DFT results

PET-OMAD-S (machine-learned potential) gives SrCaAg2 (space group P4/mmm) a C44 of 18.92 GPa, a Voigt-Reuss-Hill Poisson ratio ν_VRH of 0.281, a polycrystalline longitudinal sound velocity of 3.282 km/s, a transverse elastic wave velocity in the polycrystal of 1.812 km/s and an elastic-constant Debye temperature T_D of 202.4 K. PET-MAD-S 1.6 (machine-learned potential) gives tetragonal hafnium silicon telluride (space group #129) (using the HfSiSe cell parameters) a C44 of 115.7 GPa, a Voigt-Reuss-Hill Poisson ratio ν_VRH of 0.265, a polycrystalline longitudinal sound velocity of 4.932 km/s, a transverse elastic wave velocity in the polycrystal of 2.788 km/s and an elastic-constant Debye temperature T_D of 349.3 K.